At the PET-OMat-S (machine-learned potential) level, InScSe₄Tl₂ in No. 10 shows a unit cell volume (8 atoms) of 220.1 Å³. According to MS2, ordered Cd₀.₆Hg₀.₄Se in No. 119 has a unit cell volume (20 atoms) of 578.2 Å³.